## Cs₂Te (Pnma), electrons
r2SCAN with spin–orbit coupling results
maximum S²σ/τ at room temperature: 3.2 ×10¹⁰ W/(m K² s)
maximum S²σ/τ at 600 K: 9.9 ×10¹⁰ W/(m K² s)
maximum S²σ/τ at 900 K: 17 ×10¹⁰ W/(m K² s)

## K₂TlGaF₆ (R3̄)
DFT-r2SCAN results
average electron effective mass: 1.20 m₀

## SrCaZnP2 (Cmc21), Li on Zn's site
DFT-HSE06 results
ε(−/0) − E_v: 0.02 eV
E_c − ε(−/0): 0.98 eV

## Cs₂PbBr₄(1 0 0) slab (C2/m), film 12.5 angstroms in thickness
DFT-r2SCAN results
E_vac − E_CBM: 2.1 eV

## Y₅GeTe₅ (C2/m)
r2SCAN, for the best-conducting or the mean polarisation results
energy ħω_pl of the lowest plasma resonance (highest-conductivity or mean polarisation): 0.94 eV

## Cu6Zn3As4S12 (R3), (11-20) surface, ending in CuS over ZnS, from the bulk band edges
DFT-HSE06 results
VBM depth below vacuum: 5.2 eV

## Sr3CoO6 (C2/m), on the lattice of Ba3CoO6
PBEsol+SOC results
magnetization M: 0.3 Bohr magnetons per atom

## K₂SiAsP (Ima2), -0.8% [001] uniaxial strain
DFT-HSE06 results
calculated minimum direct band gap: 2.359 eV
energy difference ΔE with respect to the unstrained lattice: 0.186 meV/atom
uniaxial normal stress (compression negative): -0.240 GPa